{"compound": "BrClCu", "space_group": "P2_1/m", "method": "HSE03", "remark": "doubtful; another spin order may be lower", "net moment [μB/formula unit]": 1.00}
{"compound": "chromous chloride", "space_group": "Cc", "method": "r²SCAN", "net moment [μB per formula unit]": 0.00}
{"compound": "CoFeP6", "space_group": "C2/m", "method": "r²SCAN", "total spin moment per formula unit [μB]": 0.00}
{"compound": "NaCuFeTeSe", "space_group": "P3m1", "method": "SOGGA", "remark": "another spin order may be lower", "net magnetic moment per formula unit [μB]": 3.58}
{"compound": "CHf2N2Zr", "space_group": "Immm", "method": "r²SCAN", "net magnetic moment [μB/formula unit]": 0.00}
{"compound": "B2Cr5P", "space_group": "I4/mcm", "method": "r²SCAN", "total spin moment [μB per formula unit]": 4.06}
{"compound": "AsAuCa", "space_group": "I4_1md", "method": "r²SCAN", "net moment [μB per formula unit]": 0.00}
{"compound": "HfO8Ta2V", "space_group": "C222", "method": "PBEsol", "remark": "another spin order may be lower", "total spin moment [μB per formula unit]": 2.58}